Calculated properties

With GGA-PBE, we obtain for Ga4In4AsP3Sb4 (P3m1) a unit-cell volume (16 atoms) of 457.2 Å³. Calculations on Zr2Ir5AlB2 (P4/mbm) with r²SCAN yield a unit cell volume (Z = 2) of 274.0 Å³. With GGA-PBEsol, we obtain for scheelite-type ScVO4 (I41/a) a cell volume V (24 atoms) of 247.7 Å³ and a volume per atom of 10.32 Å³. Calculations on RbClO4 (P2_1/m) with r²SCAN yield a unit cell volume (12 atoms) of 201.8 Å³ and a volume per atom of 16.82 Å³. Calculations on Sn2C3Si3 (P3m1) with DFT-LDA yield a cell volume of 118.2 Å³, a number of atoms in the cell of 8 and a volume per atom of 14.77 Å³. With r²SCAN, we obtain for rock-salt HfC (Fm-3m) a volume of the conventional unit cell of 99.50 Å³, a number of atoms in the cell of 8 and a volume per atom of 12.44 Å³. With r²SCAN+rVV10, we obtain for Lu2CoZrO6 (Fm-3m) (remark: doubtful) a volume of the conventional unit cell of 484.1 Å³ and a number of formula units Z of 4. Calculations on Sc7Zr3Si6 (Amm2) with r²SCAN yield a unit cell volume (32 atoms) of 619.2 Å³ and a volume per atom of 19.35 Å³. With HSE, we obtain for Nb2Ni3Al (P6_3/mmc) a volume of the conventional unit cell (Z = 2) of 158.7 Å³. Calculations on Ti5NiGe3Si3 (Imm2) with GGA-PBEsol yield a cell volume V (Z = 2) of 353.8 Å³. With GFN1-xTB (tight binding), we obtain for InGaN2 (P3m1) a cell volume V of 59.93 Å³, a number of atoms in the cell of 4 and a volume per atom of 14.98 Å³. Calculations on Hg24Cd7CoSe32 (Cm) with r²SCAN+rVV10 yield a unit cell volume (128 atoms) of 3660 Å³. With HISS, we obtain for Heusler LiRh2Si a unit cell volume of 184.9 Å³ and a number of atoms in the cell of 16. Calculations on GeSc2S4 (I-4m2) with MACE-MPA-0 (machine-learned potential) yield a unit cell volume (Z = 2) of 292.5 Å³ and a volume per atom of 20.89 Å³. Calculations on orthorhombic ZnSiN2 with r²SCAN+SOC yield a unit cell volume of 164.4 Å³ and a number of atoms in the cell of 16. With PET-OMat-S (machine-learned potential), we obtain for Hg2Ca2AsSb (P4mm) a conventional cell volume of 189.0 Å³ and a number of formula units Z of 1. With MACE-MPA-0 (machine-learned potential), we obtain for MnFeCo (I4mm) a unit cell volume of 67.14 Å³ and a number of atoms in the cell of 6. With r²SCAN+rVV10, we obtain for K2NaAlAs2 (Ibam) a unit cell volume of 638.6 Å³ and a number of formula units Z of 4. With r²SCAN, we obtain for CaF2 (Fm-3m) a unit-cell volume of 160.9 Å³ and a number of atoms in the cell of 12. Calculations on HfZrAsP (R3m) with GGA-PBEsol yield a cell volume (hexagonal axes) of 223.2 Å³, a number of atoms in the cell of 12 and a volume per atom of 18.60 Å³. With r²SCAN+U, we obtain for Cs2K2Ni3F10 (I4/mmm) a conventional cell volume of 508.0 Å³, a number of formula units Z of 2 and a volume per atom of 14.94 Å³. With r²SCAN, we obtain for B2 LiMg (Pm-3m) a conventional cell volume (Z = 1) of 40.63 Å³. With GGA-PBEsol, we obtain for K4OBrI (I4mm) a unit cell volume (14 atoms) of 452.8 Å³. Calculations on La2Ni3Sn (P-6m2) with GGA-PBEsol yield a volume of the unit cell (6 atoms) of 125.8 Å³. Calculations on AcLaTl2Se4 (P2/m) with GGA-PBEsol yield a volume of the unit cell of 254.8 Å³ and a number of formula units Z of 1. With GGA-PBE, we obtain for CoAlV2O8 (Pm) a volume of the conventional unit cell of 126.2 Å³, a number of atoms in the cell of 12 and a volume per atom of 10.52 Å³. With r²SCAN, we obtain for LuHgOS (Cmme) a unit cell volume of 301.1 Å³ and a number of atoms in the cell of 16. With DFT-LDA, we obtain for Hf2ZrPtS8 (P-1) a unit-cell volume (Z = 1) of 238.9 Å³. Calculations on Sn4Ge3C (Cm) with r²SCAN yield a unit cell volume (16 atoms) of 402.9 Å³. Calculations on CuAg4In3 (P-6m2) with r²SCAN yield a cell volume V of 157.1 Å³ and a number of atoms in the cell of 8. Calculations on TiNiCd (P-62m) with SevenNet-0 (machine-learned potential) (remark: doubtful: it relaxed to a cell whose proportions differ from the given one's by over 8%) yield a volume of the conventional unit cell of 142.5 Å³, a number of atoms in the cell of 9 and a volume per atom of 15.84 Å³. With r²SCAN, we obtain for BaCa2Zn2 (Cmmm) a cell volume of 335.7 Å³ and a number of atoms in the cell of 10.